Calculated properties

formula & symmetry & theory & result \\
\hline
hexagonal ScSe (scandium monoselenide) & P-6m2 & r2SCAN meta-GGA & volume of the conventional unit cell 41.28 Å³; number of atoms in the cell 2 \\
orthorhombic Li$_4$CaB$_2$O$_6$ & Pnnm & MACE-MPA-0+D3(BJ) (machine-learned potential) & cell volume 259.2 Å³; number of formula units Z 2; volume per atom 9.971 Å³ \\
rhombohedral Ga$_2$O$_3$ (gallium oxide) & R-3 & GFN1-xTB (tight binding) & unit-cell volume (hexagonal axes, 30 atoms) 322.9 Å³ \\
trigonal In$_3$AlP$_4$ & P3m1 & r²SCAN+rVV10 & cell volume 193.0 Å³; number of formula units Z 1; volume per atom 24.13 Å³ \\
Al3Te2Se2 & C2/m & PET-MAD-S 1.6 (machine-learned potential) & volume of the conventional unit cell 330.1 Å³; number of formula units Z 2 \\
trigonal MoSeS (molybdenum sulfide selenide) & P-3m1 & r²SCAN+rVV10 & cell volume V 116.2 Å³; number of formula units Z 2 \\
tetragonal TaVGe & P4/nmm & optB88-vdW & unit cell volume 93.02 Å³; number of formula units Z 2 \\
Ba2CoB2O6 & R-3m & DFT (PBEsol) & cell volume (hexagonal axes, Z = 3) 398.0 Å³ \\
ZnNbF6 & P312 & MS-PBEl & volume of the unit cell (8 atoms) 108.4 Å³ \\
monoclinic KAuICl & Cm & optB88-vdW & unit-cell volume (Z = 2) 345.9 Å³ \\
Ni3Au2CuSn6 & P-3m1 & DFT (PBEsol) & cell volume (12 atoms) 223.4 Å³; volume per atom 18.62 Å³ \\
monoclinic NaLi$_3$Sr$_2$Se$_4$ & Cm & r2SCAN meta-GGA & unit cell volume (20 atoms) 489.7 Å³; volume per atom 24.49 Å³ \\